Simulation summary

According to r2SCAN+U, Rb2CuCr4O14·2H2O (space group P-1) has an energy above hull of 6 meV/atom and a density of 3.06 g/cm³.